First-principles data

At the r2SCAN+rVV10 level, Bi2TlSr3 in Immm shows a field gradient Vzz (Tl) of -32.9 ×10²¹ V/m², a field gradient's asymmetry (Tl) of 0.12, a field gradient Vzz (Bi) of -19.4 ×10²¹ V/m², a field gradient's asymmetry (Bi) of 0.38, a quadrupole coupling size (Bi) of 198 MHz and a highest NQR line (Bi) of 32.5 MHz.